Simulation summary

r2SCAN run on B2CuO16S4 (-111) surface [P-1, #2], outermost layer a half-occupied layer of O, subsurface 2 O, B, O, a half-occupied layer of O and O, from the bulk band edges finished: E_vac − E_VBM = 8.78 eV